Computed values

According to r²SCAN, the (20-1) surface of Ca2CuF8 [C2/m] (ending in F over F and Ca, from the bulk band edges) (remark: The electron affinity lies outside the usual range, so it may be wrong) has a surface ionization potential of 9.42 eV. At the HSE level, the (001) surface of BaSe3 [P-421m] (ending in 2 Se over Se, from the bulk band edges) shows a surface ionization potential of 6.40 eV. At the HSE level, the (001) surface of SrCaCu(PO4)2 [P-1] (terminated by Sr over 2 O, from the bulk band edges) shows a surface ionization potential of 6.61 eV. At the HSE level, the (001) surface of Rb2CoCl4 (rubidium tetrachlorocobaltate(II)) [Pnma] (terminated by Rb over 2 Cl, pattern: 1 of 2 that end so, from the bulk band edges) shows a surface ionization potential of 6.61 eV. According to rVV10, a 2D sheet of SiSe (silicon monoselenide) [Cmc21] (3 layers) has a surface ionization potential of 4.83 eV. According to r²SCAN+rVV10, the (101) surface of RaCO3 (radium carbonate) [Pnma] has a surface ionization potential of 4.96 eV. According to HSE, the (110) surface of ZnIn2Se4 [I-4] (ending in half a plane of ZnIn over Se, from the bulk band edges) has a surface ionization potential of 6.25 eV. At the r²SCAN+rVV10 level, the (111) surface of K2TiTeS2 [Cmcm] shows a surface ionization potential of 4.48 eV. According to HISS, the (110) surface of Gd3CuO6 [P-1] (5.9 Å film) has a surface ionization potential of 7.01 eV. According to r²SCAN, the (010) surface of Ag3F8 [P21/c] (terminated by F over Ag and F, from the bulk band edges) has a surface ionization potential of 9.61 eV. At the r²SCAN+rVV10 level, the (101) surface of AgMg2AlTe4 [I-42m] (terminated by a half-occupied layer of Ag over Te, from the bulk band edges) shows a surface ionization potential of 5.66 eV. According to r²SCAN, the (01-12) surface of Rb2PbCr2O8 [R-3m] (ending in Rb over O and O, from the bulk band edges) has a surface ionization potential of 5.25 eV.